DFT results

[r2SCAN meta-GGA] strontium orthogermanate (Sr2GeO4) in P21/c, #14: RMS displacement per Cartesian direction of O atoms at 0 K = 6.3 pm, RMS displacement per Cartesian direction of O atoms at 300 K = 10.4 pm, RMS displacement per Cartesian direction of Ge atoms at 0 K = 3.6 pm, RMS displacement per Cartesian direction of Ge atoms at 300 K = 7.2 pm, RMS displacement per Cartesian direction of Sr atoms at 0 K = 4.1 pm, RMS displacement per Cartesian direction of Sr atoms at 300 K = 8.9 pm
[r2SCAN meta-GGA] indium(III) sulfide (In2S3) in Cc, #9: RMS displacement per Cartesian direction of S atoms at 0 K = 5.7 pm, RMS displacement per Cartesian direction of S atoms at 300 K = 13.0 pm, RMS displacement per Cartesian direction of In atoms at 0 K = 4.4 pm, RMS displacement per Cartesian direction of In atoms at 300 K = 12.5 pm
[r2SCAN meta-GGA] BaCa2MgO8Si2 in P-3, #147: RMS displacement per Cartesian direction of Ca atoms at 0 K = 4.9 pm, RMS displacement per Cartesian direction of Ca atoms at 300 K = 8.5 pm, RMS displacement per Cartesian direction of Ba atoms at 0 K = 3.7 pm, RMS displacement per Cartesian direction of Ba atoms at 300 K = 8.7 pm